Simulation summary

Calculations on Hf$_6$Ru$_5$Rh (Immm) with r²SCAN yield an interband ε2 (0.5 eV) of 48, an interband ε2 (0.75 eV) of 37, an interband ε2 (1 eV) of 27, an interband ε2 (1.25 eV) of 23, an interband ε2 (1.5 eV) of 21 and an interband ε2 (2 eV) of 18.
Calculations on Ti$_4$GaC$_2$P (P$\bar{6}$m2) with r²SCAN yield an interband ε2 (3 eV) of 14 and an interband ε2 (5 eV) of 12.